Simulation summary

## YBiMn2O6 (R3)
PBE+U results
volume of the unit cell (hexagonal axes, 30 atoms): 394.5 Å³

## CuScSSe (C2/m)
r2SCAN+D3(BJ) results
volume of the unit cell (16 atoms): 306.3 Å³
volume per atom: 19.14 Å³